DFT results

| Compound | Symmetry | Method | Remark | Result |
|---|---|---|---|---|
| TaNaKCl$_{6}$ | P$\bar{3}$1c | r2SCAN+rVV10 | - | binding energy per atom relative to free atoms (SOC included) 3.82 eV per atom |
| Fe-langasite Sr$_{3}$Fe$_{3}$Si$_{2}$NbO$_{14}$ | - | GW (G0W0 from r2SCAN) | not the ground state | calculated width of the largest electronic gap close to E$_{F}$ 4.218 eV; calculated HOMO-LUMO gap 4.218 eV |